SnSO (Pna2_1, no. 33) was studied in DFT-PBEsol (remark: doubtful: it includes the strain energy of another functional's geometry), where its ΔH_mix relative to SnO2 (Pbcn) and SnS2 (Pbcn) equals 212.8 meV per atom.